Computed values

## NiO6Ta2 (space group Cmmm)
HSE06 results
remark: not the ground state
magnetic moment per formula unit: 2.00 μB

## CaGd4O7 (space group P-1)
HSE06 results
remark: the magnetic order is undecided
net magnetic moment: 3.50 μB/formula unit

## LaInGaH (space group P3m1)
r2SCAN results
total magnetic moment: 0.00 μB per formula unit

## FeSc2Se4 (space group Fd-3m)
PBEsol results
remark: another spin order may be lower
net magnetic moment: 4.00 μB/formula unit

## CCl4 (space group I-42m)
PBE+D3 results
net magnetic moment: 0.00 μB per formula unit

## InPd2Pu2 (space group P4/mbm)
LDA results
remark: not the ground state
magnetic moment: 10.75 μB per formula unit

## KFeGeO4 (space group Cc)
r2SCAN+U results
net moment: 0.00 μB/formula unit

## O3Zr5 (space group I4/mmm)
r2SCAN results
total magnetic moment per formula unit: 0.00 μ_B

## Br5FeRb2 (space group P4/mmm)
r2SCAN+rVV10 results
total spin moment: 0.00 μB/formula unit

## FeNi (space group Pm-3m)
PBEsol results
total spin moment per formula unit: 3.43 μB

## BrNbSe (space group P2_1/m)
r2SCAN+rVV10 results
total magnetic moment: 0.00 μB per formula unit

## Tl2SeS (space group Fmmm)
rev-vdW-DF2 results
magnetic moment: 0.00 μB/formula unit

## Cu3Ni (space group Pm-3m)
BEEF-vdW results
magnetic moment per formula unit: 0.00 μB

## C11b CuHf2
r2SCAN+rVV10 results
magnetic moment: 0.00 μB/formula unit

## IrSiTc6 (space group P-6m2)
r2SCAN results
total magnetic moment per formula unit: 0.00 μB

## CuSiO3·H2O (space group R-3)
r2SCAN results
net moment: 0.00 μB/formula unit